First-principles data

## Au1 Mn1 P1 Ti1 (No. 8)
r2SCAN+rVV10 results
volume of the conventional unit cell (Z = 40): 2270 Å³
volume per atom: 14.19 Å³

## defect chalcopyrite zinc thiogallate
DFT-PBEsol results
volume of the conventional unit cell: 285.1 Å³
number of formula units Z: 2

## Li3AgMg2C4O12 (P1)
SevenNet-l3i5 (machine-learned potential) results
volume of the conventional unit cell: 234.5 Å³
number of atoms in the cell: 22

## Cl1 Sb1 Te2 Zn1 (No. 12)
PET-MAD-S 1.6 (machine-learned potential) results
volume of the conventional unit cell: 586.0 Å³
number of atoms in the cell: 20

## barium disulfide (BaS2) (No. 139)
DFT-PBE results
volume of the conventional unit cell: 186.2 Å³
number of formula units Z: 2

## K1 Nb1 Se3 (No. 160)
DFT (r2SCAN) results
volume of the conventional unit cell (hexagonal axes): 415.3 Å³
number of atoms in the cell: 15

## indium(III) fluoride (InF3) (No. 167)
PET-OMat-S (machine-learned potential) results
volume of the conventional unit cell (hexagonal axes, Z = 6): 388.3 Å³

## C2 Ca1 Co1 Os1 (No. 119)
DFT-PBEsol results
volume of the conventional unit cell: 127.9 Å³
number of atoms in the cell: 10

## NiAs-type BiRh
PET-OMat-S (machine-learned potential) results
volume of the conventional unit cell (4 atoms): 86.28 Å³

## C4 Ti1 V3 (No. 139)
DFT (r2SCAN) results
volume of the conventional unit cell: 146.9 Å³
number of atoms in the cell: 16

## CdInAsTe (R3m)
PET-OMat-S (machine-learned potential) results
volume of the conventional unit cell (hexagonal axes, 12 atoms): 394.7 Å³
volume per atom: 32.89 Å³

## Ca1 Pt2 Sn1 Zr1 (No. 119)
r2SCAN+SOC results
volume of the conventional unit cell (Z = 2): 220.4 Å³